| Formula | Space group | Case | Method | Remark | Result | lab value |
|---|---|---|---|---|---|---|
| Ba2La3Cr3Ti2O15 | Cmmm | - | r2SCAN+U | - | ∂Eg/∂p -9.6 meV/GPa; theoretical slope of Eg versus the natural logarithm of volume 1.83 eV; theoretical hydrostatic deformation potential of the lowest direct gap (dE/d ln V) 1.85 eV; volume scaling exponent of the magnetic moment 0.22; bulk modulus (K) 191 GPa | - |
| SrZn2As2 | P-3m1 | holes | HSE06+SOC | - | peak relaxation-time-normalized power factor at 300 K 4.1 ×10¹⁰ W/(m K² s); peak relaxation-time-normalized power factor at 600 K 14 ×10¹⁰ W/(m K² s); peak relaxation-time-normalized power factor at 900 K 29 ×10¹⁰ W/(m K² s) | - |
| K2Ag2CaCl6 | C2/m | - | r2SCAN+rVV10 | - | effective electron mass at 14° to the a* axis 0.46 m_0; effective electron mass in the b direction 0.50 m_0; conduction-band effective mass at 14° from the c axis 0.61 m_0 | - |
| Cs2Co(SO4)2·6H2O | P2_1/c | - | HSE06 | - | theoretical Eg^dir 5.13 eV | - |
| epsilon-MoO3 | - | negative charge carriers (e⁻) | HSE06+SOC | - | Seebeck coefficient at 300 K and a carrier concentration of 1e+18 cm⁻³ -590 μV K⁻¹; Seebeck coefficient at 300 K and a carrier concentration of 1e+19 cm⁻³ -392 μV K⁻¹; Seebeck coefficient at 300 K and a carrier concentration of 1e+20 cm⁻³ -202 μV K⁻¹; Seebeck coefficient at 300 K and a carrier concentration of 1e+21 cm⁻³ -60 μV K⁻¹ | - |
| Y2ZrN3 | P-3m1 | - | r²SCAN | - | ΔR between polarizations at 633 nm 34 points; imaginary part of the interband dielectric function averaged over 800–2500 nm 12.5; spectrally averaged (700–1350 nm) volume-normalised absorption of a small nanosphere in water 28.8 μm² per μm³; spectrally averaged (400–700 nm) volume-normalised absorption of a small nanosphere in water 13.6 μm² per μm³ | - |
| RbTlTcBr6 | C2/c | - | r2SCAN+rVV10 | - | nearest-neighbour Tc–Br distance 2.52 angstrom; nearest-neighbour Tl–Br distance 3.25 angstrom; nearest-neighbour Rb–Br distance 3.35 angstrom | - |
| Cu (001) on top of Ta-terminated ε-TaN-type TaN (0001) | - | - | r2SCAN+rVV10 | - | interface separation energy 4.63 J/m^2; work of adhesion (lesser of the work of separation and twice the metal surface energy) 4.04 J/m^2; Young–Dupré contact angle 0 degrees; interfacial separation 1.99 angstrom | - |
| ZrTi2Co | Pnma | - | r²SCAN | - | D(EF) 0.98 per eV per atom | - |
| Y2Sc6O | I4/mmm | - | r²SCAN | - | maximum integrated spin magnetization within an atomic sphere 0.28 Bohr magnetons | - |
| Cs3Rb2OsO6 | C2/m | - | r²SCAN | - | electron DOS mass mde 3.6 m_0; effective DOS Nc (T = 300 K) 1.7e+20 cm^-3; splitting between the lowest CB and the next like-spin CB 0.03 eV; separation between Ec↑ and Ec↓ 0.19 eV; mh* 7.7 m_0; valence band DOS mass 6.6 m_0 | - |
| Lu2Si2O7 | Fd-3m | on the lattice of Sc2Si2O7 | GGA-PBEsol | - | directional harmonic mean hole mass ⟨1/mh*⟩⁻¹ 1.298 m_0 | - |
| rhombohedral TiNb3O6 (10-11) covered by rhombohedral RbLuO2 (10-11) | - | - | r2SCAN+rVV10 | - | work of separation per unit area 2.26 J/m^2; shortest interfacial contact distance 1.82 angstrom; interface dipole Δ -3.75 eV | - |
| SrV4O8 | C2/m | - | r²SCAN | - | theoretical electronic band gap 0.00 eV | - |
| BaMgAsF | P4/nmm | - | HSE06 | - | theoretical Eg^dir 2.20 eV; theoretical electronic band gap Eg with SOC included 2.10 eV | - |
| Sc3Pd4 | R-3 | - | r²SCAN | - | mean atomic volume 17.4 A^3/atom | - |
| Cs2Ni3S4 | P6_3/mmc | at 300 K | r2SCAN+rVV10 | - | phonon frequency below which 50% of the heat is carried for a grain size of 100 nm 49 cm^-1; phonon frequency below which 90% of the heat is carried for a grain size of 100 nm 170 cm^-1 | - |
| Ca3WO6 | C2/m | +1.5% uniaxial strain along [100] | r²SCAN | - | distance from oxygen to the furthest atom in its first coordination sphere 1.928 angstrom; mean transverse strain ε_trans -0.321 % | - |
| Co7Ag | Fm-3m | - | r²SCAN | - | mean atomic volume 11.7 A^3/atom | - |
| Sc5Co2Rh | I4/mcm | - | r²SCAN | - | theoretical electronic band gap 0.00 eV | - |
| Rb2PbPuBr8 | P2/m | - | r2SCAN+U | - | depth of the other spin channel's band edge below the valence band maximum 0.00 eV; opposite-spin conduction band edge above the CBM 1.26 eV | - |
| B1 LaSb | - | - | r2SCAN+D4 | - | ΔHf -1.53 eV per atom | formation enthalpy = -70.8 kcal/mol (NaCl type) |
| KSr2PuO5 | Immm | - | r2SCAN+U | - | O 2p electron count per atom (filled states) 5.0; mean energy of the filled oxygen 2p states measured from the valence band edge -1.92 eV | - |
| Mg2BeHg3Se3Te3 | Cm | - | r²SCAN | - | ΔHf -0.60 eV per atom | - |
| Ta3B2 | P4/mbm | - | r²SCAN | - | thermal pressure coefficient along the a axis at 300 K 4.2 MPa/K; ∂Pb/∂T at constant strain at 300 K 4.2 MPa/K; compressive thermal stress along c per unit temperature rise in a fixed cell at 300 K 3.8 MPa/K | - |
| Ca3AtO6 | R-3 | - | r²SCAN | - | mean atomic volume 15.2 A^3/atom | - |
| Pt3CuGa | C2/c | - | r²SCAN | - | ρ × λ (worst axis) 16.1 ×10⁻¹⁶ Ω m² | - |
| RuOCl2 | Immm | at 600 K | r2SCAN+rVV10 | These force constants put the top of the spectrum at 860 cm⁻¹, where frozen waves give 912, so the fit is doubtful | median vg of heat-carrying phonons along the direction of lowest κ 1.3 km/s; median phonon lifetime (heat-carrying modes, minimum-κ direction) 20 ps | - |
| BaTaP2 | R-3m | - | GGA-PBEsol | - | lowest ω_opt(Γ) (< 0 if imaginary) 80.78 cm^-1 | - |
| Sr2Sb2O7 | Imma | - | MACE-MPA-0 (machine-learned potential) | without LO-TO splitting | highest Γ-point phonon frequency 738 cm^-1 | - |
| MgTi | Cmme | - | mBEEF | doubtful: it includes the strain energy of another functional's geometry | ΔHf 0.03 eV per atom | - |
| TaHfMoRh | P4mm | - | PET-OMat-S (machine-learned potential) | - | lowest ω_opt(Γ) (< 0 if imaginary) 82.29 cm^-1 | - |